PET-OMat, by heating in classical dynamics gives Cr2Cs3F12 [R3m] (temperature: 800) a lowest temperature at which the thermally averaged structure changes symmetry on heating in MD with a foundation-model potential of 75 K.